First-principles data

1. MnZr(BO3)2 (R-3), at 300 K: r2SCAN+U phononic part of the thermal conductivity for heat flow along the crystallographic a axis 7.2 W m-1 K-1, b-axis lattice thermal conductivity 7.2 W m-1 K-1, lattice thermal conductivity along [001] 5.2 W m-1 K-1
2. rhombohedral WLa6O12 (R-3), temperature: 600 K: r2SCAN κL 2.0 W m-1 K-1, monoisotopic lattice thermal conductivity 2.0 W m-1 K-1, phonon thermal conductivity for a grain size of 100 nm 1.7 W m-1 K-1, phonon thermal diffusivity Dph 0.82 mm²/s, constant-volume heat capacity 2.46 MJ/(m³ K), anharmonic linewidth/frequency (heat-capacity-weighted, %) 6.3
3. Cu2ScCrO4 (P-3m1), at 600 K: r2SCAN+U phononic part of the thermal conductivity for heat flow along the crystallographic a axis 12 W m-1 K-1, b-axis lattice thermal conductivity 12 W m-1 K-1, lattice thermal conductivity along [001] 18 W m-1 K-1
4. alpha-magnesium pyrovanadate (P2_1/c), temperature: 600 K: r2SCAN κL 3.6 W m-1 K-1, monoisotopic lattice thermal conductivity 3.6 W m-1 K-1, phonon thermal conductivity for a grain size of 100 nm 2.9 W m-1 K-1, phonon thermal diffusivity Dph 1.1 mm²/s, constant-volume heat capacity 3.19 MJ/(m³ K), anharmonic linewidth/frequency (heat-capacity-weighted, %) 3.3